Compound  Symmetry  Case  Method  Result  experimental value
A15 Nb3Sn  Pm-3n  -  PBEsol with the coupling to phonons  Sommerfeld coefficient 82.33 mJ/(mol K²)  Sommerfeld coefficient = 54 mJ/(mol K²) (sintered powder, in 52 kG field, extrapolated to 0 K)
Y3La  Pm-3m, No. 221  -  PBEsol, quasi-harmonic to first order, at constant pressure, with the electrons' part, if any  Cp at 300 K (PBEsol) 103.2 J/(mol K)  -
orthorhombic potassium magnesium trichloride (KMgCl3)  -  -  PET-MAD corrected by r²SCAN+rVV10, by thermodynamic integration  melting point 831 K; heat of fusion by a potential corrected by DFT 47.5 kJ/mol; solid-to-liquid volume change predicted by a DFT-corrected ML potential 25.3 %  KMgCl3 (phase not stated): melting point = 490 °C
Ti4CO2N  R-3m, No. 166  -  PET-OMat, quasi-harmonic to first order, at constant pressure (on a structure that the potential relaxed and DFT didn't)  heat capacity at constant pressure at 300 K by a learned potential 156.0 J/(mol K)  -
MoNb  Pm-3m, No. 221  -  PET-OMAD-S (machine-learned potential)  direction-averaged CLTE at 300 K 6.429 ppm/K; Grüneisen parameter at 300 K 1.629; heat capacity Cp at 300 K 47.22 J/(mol K); entropy at 298.15 K 60.72 J/(mol K)  -
CdCuCsTe2  I-4m2, No. 119  element: Cu  r²SCAN+rVV10, harmonic, at constant volume  Cv (r2SCAN, harmonic, T = 298 K) 123.0 J/(mol K)  -
Al3GaP4  P-43m  -  PET-OMAD-S (machine-learned potential)  direction-averaged CLTE at 300 K 3.307 ppm/K; Grüneisen parameter at 300 K 0.474; heat capacity Cp at 300 K 168.40 J/(mol K); entropy at 298.15 K 183.12 J/(mol K)  -
WLi4O5  Cm, No. 8  -  r²SCAN+U, harmonic  ω_upper/ω_lower of the lowest-lying phonon gap (r2SCAN+U, 1 if none) 1.04; zero-point energy (r2SCAN+U) 73.5 meV per atom; phonon entropy at 298 K calculated with r²SCAN+U 162 J/(mol K)  -